Simulation summary

## MoCo5Ga4 in P4/mmm
r²SCAN results
average volume per atom: 12.0 Å3/atom

## CaSi2O5 in P-1, C on O's site, site 2i at 0.07 0.2 0.39
HSE06 results
remark: further charges may be stable
(+4/+3) transition level above the valence band: 1.44 eV
(+4/+3) transition level below the conduction band: 5.50 eV
(+3/+2) triple donor level above the valence band: 2.34 eV
(+3/+2) triple donor level below the conduction band: 4.60 eV
(+2/0) transition level above the valence band: 2.61 eV
(+2/0) transition level below the conduction band: 4.33 eV

## LaFe4Al8 in I4/mmm
r²SCAN results
√⟨u_c²⟩ of La at 298 K: 0.072 angstrom
√⟨u_⊥c²⟩ of La at 298 K: 0.065 angstrom
√⟨u_c²⟩ of Fe at 298 K: 0.065 angstrom
√⟨u_⊥c²⟩ of Fe at 298 K: 0.067 angstrom
√⟨u_c²⟩ of Al at 298 K: 0.080 angstrom
√⟨u_⊥c²⟩ of Al at 298 K: 0.076 angstrom

## Fm-3m CdO(100) on P42/mnm TiO2(100)
r2SCAN+rVV10 results
work of separation (WoS): 0.763 J/m²
shortest interfacial contact distance: 1.74 angstrom
interface dipole: -1.74 eV

## AuAg2Se2 in C2/m
PBEsol results
E_form: 0.03 eV/atom

## BiScV2O8 in P-3m1
r2SCAN + SOC results
spin-splitting energy ΔE (VB): 0.00 meV
α (VB spin splitting): 0.00 eV Å
energy separation of the spin-split conduction bands: 0.00 meV
spin-splitting coefficient α_CB: 0.00 eV Å

## Sn2Si2CGe3 in Amm2
HSE12 results
lowest zone-center optical phonon frequency (negative if imaginary): 50.49 cm^-1

## Mo2TaSi3 in Amm2
SevenNet-l3i5 (machine-learned potential) results
average volume per atom: 14.7 Å3/atom

## Ra2LaNbO6 in C2/m
HSE06 results
calculated energy gap: 4.47 eV

## Pd7Sn in Fm-3m
r²SCAN results
bulk modulus K: 176 GPa

## Ta2WMo in Fm-3m
r²SCAN results
E_form: -0.15 eV/atom

## RbAg3S2 in C2/m
r²SCAN results
elastic modulus c46: 6.7 GPa

## La2Ag3In4Al in P-4m2
r²SCAN results
density of states at the Fermi level: 0.44 per eV per atom

## MgNb4VO12 in P1
r2SCAN+U shifted to the HSE06 gap results
long-wavelength refractive index: 2.35
ε_∞: 5.53
real refractive index (589 nm): 2.57
long-wavelength refractive-index anisotropy: 0.111
optical birefringence at 589 nm: 0.139
threshold energy for direct absorption of 1 per micrometer: 1.76 eV

## MgLa2SiS6 in R-3
PBEsol results
average volume per atom: 20.2 Å3/atom

## ordered Ge0.5Si0.5Se2 in I-4
r2SCAN+rVV10 results
average volume per atom: 26.3 Å3/atom